trigonal AlGa$_2$Cu$_2$ [P-3m1] by DFT (r2SCAN) -> total magnetic moment 0.00 μB per formula unit
trigonal ZnLaI [P-3m1] by r2SCAN+rVV10 -> total magnetic moment 0.00 μB per formula unit